* YAuAgAl in Imm2: PET-OMat-S (machine-learned potential) cell volume V (Z = 2) 158.0 Å³, volume per atom 19.75 Å³
* CaAgAuZn2 in Imm2: DFT-r2SCAN unit cell volume 199.2 Å³, number of atoms in the cell 10
* PuLi₃Br₈ in C2/m: r2SCAN+rVV10 unit cell volume (Z = 2) 653.3 Å³
* AgDySe₂ in I4₁md: DFT-r2SCAN cell volume V (Z = 4) 393.8 Å³, volume per atom 24.61 Å³
* Pt₂FeMg in P4/mmm: revTPSS cell volume (4 atoms) 57.90 Å³, volume per atom 14.48 Å³
* ordered Mg₀.₂₅Zn₀.₅Hg₀.₂₅S₀.₂₅Te₀.₇₅ in Amm2: DFT-HSE06 unit cell volume (16 atoms) 466.8 Å³, volume per atom 29.18 Å³
* Pt₄TaCa₂Si₃ in P-4m2: rev-vdW-DF2 unit cell volume (Z = 1) 181.2 Å³
* Si₂CGe in R3m: DFT-PBE unit cell volume (hexagonal axes, Z = 3) 184.4 Å³, volume per atom 15.37 Å³